When NaPdF3 (P21/m) is calculated with hybrid DFT (HSE06), the calculated least direct gap is 3.16 eV and the calculated band gap with spin-orbit coupling is 2.81 eV.

When BaCaAs2O7 (P-1) is calculated with r²SCAN shifted to the HSE06 gap, the refractive index at 589 nm (at 35° from a) is 1.74, the refractive index at 589 nm (along c) is 1.74 and the refractive index at 589 nm (at 43° from b) is 1.75.

We ran DFT (r2SCAN) on Sc3Ir2Si4 (Pnma) and found that its states at Fermi level with spin-orbit coupling is 0.37 per eV per atom and its cohesive energy with spin-orbit coupling is 5.85 eV/atom.

When Cr2O3F (No. 74) is calculated with r²SCAN+U, the energy of formation is -2.35 eV per atom.